Calculated properties

When Gd3CuO6 (P-1) (gap: HSE06, wavelength: 589, thickness: 30) is calculated with r2SCAN+U with independent particles and HSE06's gap, where absorption reaches 1 per μm (remark: by direct transitions alone, 0.36 eV above the indirect gap), the photon energy at which the absorption coefficient reaches 1 μm⁻¹ is 2.48 eV. We ran r2SCAN with independent particles and HSE06's gap, where absorption reaches 1 per μm on YAu8Sc7S16 (Pm) (gap: HSE06, wavelength: 589, thickness: 500) (remark: by direct transitions alone, 0.27 eV above the indirect gap) and found that its photon energy at which the absorption coefficient reaches 1 μm⁻¹ is 2.66 eV. We ran r2SCAN with independent particles and HSE06's gap, where absorption reaches 1 per μm on Cu2CdSiTe2S2 (C2) (gap: HSE06, wavelength: 589, thickness: 500) and found that its photon energy at which the absorption coefficient reaches 1 μm⁻¹ is 1.77 eV. When Ba2Sr2CaTi5O15 (Pm) is calculated with r2SCAN with independent particles and HSE06's gap, where absorption reaches 1 per μm (remark: by direct transitions alone, 0.58 eV above the indirect gap), the photon energy at which the absorption coefficient reaches 1 μm⁻¹ is 4.07 eV.